Computed values

At the r²SCAN level, Hf₆IrGa₂ in P-62m shows a G of 63 GPa and an elastic modulus (E) of 163 GPa.